Simulation summary

| Formula | Space group | Method | Cell volume V (14 atoms) [Å³] |
|---|---|---|---|
| Fe3Ni2Rh2 | C2/m | DFT-r2SCAN | 173.2 |